Calculated properties

At the r2SCAN with HSE06 band edges level, a Dy vacancy in Sr2DyNbO6 (space group P2_1/c, monoclinic) shows a number of unpaired spins in the +3 charge state (4f electrons not counted) of 0.00, a number of unpaired spins in the +2 charge state (4f electrons not counted) of 1, a number of unpaired spins in the +1 charge state (4f electrons not counted) of 0.00 and a number of unpaired spins in the -3 charge state (4f electrons not counted) of 0.00.
According to r2SCAN with HSE06 band edges, a Pm-for-Sr substitution in Sr3MoO6 (space group P2_1/c, monoclinic) (Wyckoff position 2a (0, 0, 0)) (remark: further charges may be stable) has a number of unpaired spins in the +1 charge state (4f electrons not counted) of 0.00 and a number of unpaired spins in the 0 charge state (4f electrons not counted) of 1.
At the r2SCAN+rVV10 with HSE06 band edges level, Sm on Ba's site in Ba4TiSb4 (space group P42/nmc) shows a number of unpaired spins in the +1 charge state (4f electrons not counted) of 0.00 and a number of unpaired spins in the 0 charge state (4f electrons not counted) of 1.
According to r2SCAN with HSE06 band edges, Gd on Zn's site in MgZn3S4 (space group I-42m) (site 4d at 0 0.5 0.25) has a number of unpaired spins in the +1 charge state (4f electrons not counted) of 0.00, a number of unpaired spins in the 0 charge state (4f electrons not counted) of 1 and a number of unpaired spins in the -1 charge state (4f electrons not counted) of 0.00.
At the r2SCAN with HSE06 band edges level, a Tm vacancy in RbTmO2 (space group R-3m, rhombohedral) shows a number of unpaired spins in the +1 charge state (4f electrons not counted) of 0.00, a number of unpaired spins in the -2 charge state (4f electrons not counted) of 1 and a number of unpaired spins in the -3 charge state (4f electrons not counted) of 0.00.
According to r2SCAN with HSE06 band edges, a Na-on-Nd antisite in NaNdTiO4 (space group P4/nmm, tetragonal) (remark: The perfect crystal gains by a distortion that a defect or a carrier set off in another calculation, so it is probably unstable at 0 K, and these numbers are for the undistorted form) has a number of unpaired spins in the 0 charge state (4f electrons not counted) of 0.00, a number of unpaired spins in the -1 charge state (4f electrons not counted) of 1 and a number of unpaired spins in the -2 charge state (4f electrons not counted) of 0.00.